Simulation summary

r2SCAN+U+rVV10 gives CrCl3·6H2O in C2/c a saturation magnetisation μ_0M_s of 0.15 T.
r²SCAN predicts that Y2GaAl in P21/m has a saturation magnetisation μ_0M_s of 0.063 T and a spin polarization at EF of 37 %.
r²SCAN predicts that GaCr2V2S8 in Imm2 has a saturation magnetisation μ_0M_s of 0.44 T.
r²SCAN predicts that MnS2 in Fd-3m has a saturation magnetisation μ_0M_s of 0.63 T and a spin polarization at EF of 29 %.
r2SCAN+U predicts that FrK2CrO4 in I-42m has a saturation magnetisation μ_0M_s of 0.072 T.
r2SCAN+rVV10 gives Tl3Ce2NpSe6 in C2/m a saturation magnetisation μ_0M_s of 0.19 T.
r2SCAN+U predicts that RbCrV2O7 in P2/c has a saturation magnetisation μ_0M_s of 0.25 T.
r2SCAN+U+rVV10 predicts that CoMnO4 in Pmc21 has a saturation magnetisation μ_0M_s of 0.76 T.
r²SCAN predicts that Ba2Sr6RhAu in Fm-3m has a saturation magnetisation μ_0M_s of 0.018 T and a spin polarization at EF of -30 %.
r²SCAN predicts that Nb2VSi2 in P4/mbm has a saturation magnetisation μ_0M_s of 0.14 T and a spin polarization at EF of 46 %.
r²SCAN gives Y3ZnSn2 in Pnma a saturation magnetisation μ_0M_s of 0.027 T and a spin polarization at EF of 23 %.
r2SCAN+rVV10 gives RbAuUSe3 in Cmcm a saturation magnetisation μ_0M_s of 0.14 T.
r2SCAN+U predicts that Ba3CuFe2O9 in C2/m has a saturation magnetisation μ_0M_s of 0.49 T and a spin polarization at EF of -32 %.
r²SCAN gives RhPd6Cu in P4/mmm a saturation magnetisation μ_0M_s of 0.34 T and a spin polarization at EF of -54 %.
r²SCAN gives La2MgCo9 in R3m a saturation magnetisation μ_0M_s of 0.85 T and a spin polarization at EF of -63 %.
r²SCAN gives Y5Fe2Cu in I4/mcm a saturation magnetisation μ_0M_s of 0.11 T and a spin polarization at EF of -9 %.
r²SCAN predicts that Eu2ZnAl7 in P4mm has a saturation magnetisation μ_0M_s of 0.80 T and a spin polarization at EF of 22 %.
r2SCAN+U gives LaMnO3 in C2/c a saturation magnetisation μ_0M_s of 0.77 T and a spin polarization at EF of 100 %.
r2SCAN+U predicts that Mo2O2(PO4)(P2O7) in P-1 has a saturation magnetisation μ_0M_s of 0.045 T.
r2SCAN+rVV10 predicts that CsPuGeSe4 in P-1 has a saturation magnetisation μ_0M_s of 0.27 T.
r2SCAN+U gives Sr3Ni2O6 in R-3c a saturation magnetisation μ_0M_s of 0.17 T.
r2SCAN+rVV10 predicts that Yb4As3 in I-43d has a saturation magnetisation μ_0M_s of 0.069 T and a spin polarization at EF of -98 %.
r²SCAN gives Ce2HfVN5 in Cmc21 a saturation magnetisation μ_0M_s of 0.18 T and a spin polarization at EF of 85 %.
r²SCAN gives Sr2GdO4 in Pbam a saturation magnetisation μ_0M_s of 0.62 T and a spin polarization at EF of 100 %.
r²SCAN predicts that Ti2Mn2Sn in Cmmm has a saturation magnetisation μ_0M_s of 0.55 T and a spin polarization at EF of -39 %.
r²SCAN gives LiTiTe2 in P-3m1 a saturation magnetisation μ_0M_s of 0.12 T and a spin polarization at EF of 100 %.
r²SCAN predicts that La3Cu2Sn2 in Immm has a saturation magnetisation μ_0M_s of 0.048 T and a spin polarization at EF of 43 %.
r2SCAN+rVV10 predicts that Cs3La2CeS6 in C2/m has a saturation magnetisation μ_0M_s of 0.030 T.
r²SCAN predicts that Eu2As6O11 in P1 has a saturation magnetisation μ_0M_s of 0.55 T.
r²SCAN predicts that La4CoZn3 in P4/mmm has a saturation magnetisation μ_0M_s of 0.062 T and a spin polarization at EF of -1 %.
r²SCAN predicts that Hf2Fe5AlB2 in P4/mbm has a saturation magnetisation μ_0M_s of 0.48 T and a spin polarization at EF of -65 %.
r2SCAN+U predicts that Ca8Mn6Ti2O23 in Pmm2 has a saturation magnetisation μ_0M_s of 0.023 T and a spin polarization at EF of -8 %.